MgCd$_{2}$Zn$_{4}$Te$_{7}$ in R3m by PET-OMat-S+D3(BJ) (machine-learned potential) => unit-cell volume (hexagonal axes, Z = 3) 1288 Å³
AuAlSe$_{2}$ in P-4m2 by rVV10 => unit-cell volume (Z = 1) 94.50 Å³
ScAsS3 in R3c by BLYP => unit-cell volume (hexagonal axes) 766.7 Å³, number of atoms in the cell 30
Ge$_{2}$Sc$_{2}$S$_{2}$Te$_{3}$ in Cm by DFT-r2SCAN => unit-cell volume 474.3 Å³, number of formula units Z 2, volume per atom 26.35 Å³